First-principles data

With PBEsol, we obtain for Zn2Pb3S5 (C2/m, No. 12) a unit-cell volume (Z = 2) of 484.9 Å³.
With PBEsol, we obtain for NiHfSrAs2 (I-4m2, No. 119) a unit-cell volume of 208.9 Å³, a number of atoms in the cell of 10 and a volume per atom of 20.89 Å³.
Calculations on Au7V (Fm-3m, No. 225) with PET-OMat-S (machine-learned potential) yield a unit-cell volume (32 atoms) of 567.6 Å³.
Calculations on Pb2Zn2S3Se (P3m1) with PBEsol yield a unit-cell volume of 210.3 Å³ and a number of formula units Z of 1.
With r²SCAN+rVV10, we obtain for ZrZn3S5 (P3m1, No. 156) a unit-cell volume of 1477 Å³ and a number of atoms in the cell of 72.
Calculations on Pd4YLa3O10 (Pm, No. 6) with PBEsol yield a unit-cell volume of 239.9 Å³ and a number of formula units Z of 1.
With PET-OMat-S (machine-learned potential), we obtain for AgPt2Hf (P4/mmm, No. 123) a unit-cell volume of 69.01 Å³, a number of atoms in the cell of 4 and a volume per atom of 17.25 Å³.
With r2SCAN, we obtain for RhCoSrSi2 (I-4m2, No. 119) a unit-cell volume of 172.9 Å³ and a number of atoms in the cell of 10.
Calculations on ZnSiPAs (Cc, No. 9) with MACE-MPA-0 (machine-learned potential) yield a unit-cell volume of 333.0 Å³ and a number of formula units Z of 4.
With r2SCAN, we obtain for Be2Ge2P3Bi (C2, No. 5) a unit-cell volume (16 atoms) of 314.9 Å³.
Calculations on Co2LaGe2 (I4/mmm, No. 139) with r2SCAN yield a unit-cell volume of 173.6 Å³ and a number of atoms in the cell of 10.
Calculations on PdCs2TeO6 (P-3m1, No. 164) with PET-OMAD-S (machine-learned potential) yield a unit-cell volume of 192.0 Å³ and a number of formula units Z of 1.
Calculations on CsRbMg2As2 (P4mm) with vdW-DF3-opt1 yield a unit-cell volume of 173.8 Å³, a number of formula units Z of 1 and a volume per atom of 28.96 Å³.
Calculations on V6CoIr (Pm-3) with r2SCAN yield a unit-cell volume of 103.5 Å³ and a number of formula units Z of 1.
With PET-OMAD-S (machine-learned potential), we obtain for Hf2NbVO8F2 (Cm) a unit-cell volume (Z = 2) of 470.7 Å³.
With PBEsol, we obtain for MoTaN2 (P-6m2, No. 187) a unit-cell volume of 41.22 Å³ and a number of atoms in the cell of 4.